r²SCAN run on RuEuB₄ (space group #55) (remark: metallic, and in good metals electrons carry most of the heat) finished: ratio of bulk to shear moduli (K/G) = 1.15, longitudinal sound velocity v_L = 7.53 km s⁻¹, transverse speed of sound = 4.78 km s⁻¹, average acoustic velocity = 5.25 km s⁻¹, Debye temperature = 715 K, lower limit of lattice thermal conductivity = 2.0 W/(m K)
r²SCAN run on Rh₂Ni₁₅La₂ (space group #166) finished: magnetization M = 0.5 μ_B/atom
rVV10 run on V₂FeS₆ (space group #12) finished: atomic volume = 18 Å3/atom
r2SCAN+rVV10 run on MnCuRbTe₂ (space group #119), at T = 300 K finished: percentage ratio of third-order to harmonic forces under classical thermal sampling = 26, four-phonon scattering as a percentage of all scattering of heat-carrying phonons = 21, coherence contribution to lattice thermal conductivity in percent = 6
r2SCAN with HSE06 band edges run on ZnY₂S₄ (space group #62), Li on the Zn site (Li_Zn) (remark: further charges may be stable) finished: ZPL energy for electron capture by the 0 charge state = 2.95 eV, relaxation energy E_rel (electron capture, initial charge 0) = 0.59 eV, ⟨ħω⟩ (e⁻ capture, initial q = 0) = 29 meV, lower bound on the Huang–Rhys factor S for electron capture in charge state 0 = 20.7, classical energy barrier to non-radiative electron capture by the defect in charge state 0 = 2.34 eV, emission maximum assuming radiative electron capture by a center of charge 0 = 2.35 eV
r²SCAN run on NaRbO (space group #129) finished: mass density = 3.88 g cm⁻³, E_compound − E_competing phases = -6 meV per atom, atomization energy per atom = 2.77 eV/atom
r²SCAN run on BaCuAlGe2 (space group I-4m2) finished: atomic volume = 21 Å3/atom
r2SCAN with HSE06 band edges run on Cu6SnWSe8 (space group F-43m), W on Sn's site (remark: further charges may be stable) finished: emission bandwidth at 300 K for hole capture by a center of charge +1 = 0.20 eV
r2SCAN+rVV10 run on ReCs₂Br₅Cl (space group #107) finished: ΔE_hull = 3 meV per atom, atomization energy per atom = 3.38 eV/atom, mass density = 4.98 g cm⁻³, ΔE_f with SOC = -1.338 eV/atom
r2SCAN+U+rVV10 run on Co₂CdKCl₈ (space group #2) finished: occupation n_3p per K atom = 6.0, centroid of the occupied K 3p PDOS (E_VBM = 0) = -12.07 eV, occupation n_4d per Cd atom = 10, centroid of the occupied Cd 4d PDOS (E_VBM = 0) = -6.99 eV, occupation n_3d per Co atom = 7.1, centroid of the occupied Co 3d PDOS (E_VBM = 0) = -3.46 eV
r²SCAN run on Au₅Cu (space group #123) finished: formation enthalpy = 0.0 eV/atom
r²SCAN run on a-Al–Si–O (25 at.% Al, 12.5 at.% Si and 62.5 at.% O), Y on the Al site (Y_Al), ⟨…⟩ over sites (remark: the same calculation in HSE06 failed its lab check; a learned potential made the glass) finished: transition level ε(0/+) measured from the VBM = -0.16 eV, transition level ε(-/0) measured from the VBM = 4.72 eV
r2SCAN with HSE06 band edges run on CuAl3As2Se2 (space group P-4m2), Se vacancy, in the growth that favours it most finished: formation energy at the VBM for charge state +2 = 1.96 eV, formation energy at the VBM for charge state +1 = 2.97 eV, formation energy at the VBM for charge state 0 = 2.95 eV, formation energy at the VBM for charge state -1 = 3.54 eV, formation energy at the VBM for charge state -2 = 5.16 eV
HSE run on Zr₀.₃₇₅Hf₀.₆₂₅O₂ (space group #14), statistically disordered mixed crystal finished: energy of the lowest conduction band near the k-point (0.45, 0, 0.14) above the valence-band top = 5.43 eV
r²SCAN run on Sn₈Ga₇Pt₈Ir (space group #216) finished: atomic volume = 20 Å3/atom
r²SCAN run on LaRuSn (space group Pnma) finished: absorption cross section per unit volume of a small sphere in water from 400 to 700 nm = 13 μm²/μm³, absorption cross section per unit volume of a small sphere in water from 700 to 1350 nm = 4.7 μm²/μm³
r²SCAN run on Au₂Pd₃Ge (space group #65) finished: density of states at the Fermi level with spin-orbit coupling = 0.35 per eV per atom
GGA-PBEsol run on Zr₂₄RhO₄₇ (space group #1), neutral vacant O site (Va_O) finished: change in net magnetic moment per vacancy = -2 μ_B
r²SCAN run on a-Si–O (33.3 at.% Si and 66.7 at.% O), Cd on the Si site (Cd_Si), ⟨…⟩ over sites (remark: the same calculation in HSE06 failed its lab check; a learned potential made the glass) finished: transition level ε(-/0) measured from the VBM = 2.32 eV, transition level ε(2-/-) measured from the VBM = 3.19 eV
r2SCAN+rVV10 run on TaBaKS₄ (space group #11) finished: mean Bader atomic volume of potassium = 22.2 Å³, mean Bader atomic volume of barium = 26.9 Å³, mean Bader atomic volume of tantalum = 14.4 Å³, mean Bader atomic volume of sulfur = 35.6 Å³
r²SCAN run on Ti5Ge4 (space group Pnma) finished: single-crystal elastic constant C44 = 100 GPa, single-crystal elastic constant C55 = 83.3 GPa, single-crystal elastic constant C66 = 69.1 GPa
DFT-LDA run on In₃PtRh₂Zr₂Sc (space group #38) finished: magnetization M = 0.0 μ_B/atom
r²SCAN run on GaIr₂Ti₈ (space group #12) finished: plasma energy = 1.51 eV, r.m.s. Fermi speed = 1.42 ×10⁵ m/s, interconnect figure of merit ρλ = 33.9 ×10⁻¹⁶ Ω m², smallest intraband plasma frequency = 1.23 eV, max. plasma freq. = 1.76 eV, resistivity–mean free path product along the best axis = 26.1 ×10⁻¹⁶ Ω m²
r2SCAN+rVV10 run on Pt(001) on ZnF2(110) (rutile structure) finished: interfacial separation = 1.95 Å